Computed values

formula; space group; method; result
Ag3Sc3ZrTe8; R-3m; r²SCAN+rVV10 shifted to the HSE06 gap; "ordinary refractive index at 589 nm 4.02; refractive index n in the crystallographic c direction at λ = 589 nm 3.88"
Pb4SBr6; Cm; r²SCAN shifted to the HSE06 gap with spin–orbit coupling; "refractive index at 589 nm at 19° to the c axis 2.68; 589 nm refractive index along an indicatrix axis inclined at 11° to a 2.73; b-axis refractive index at 589 nm 2.78"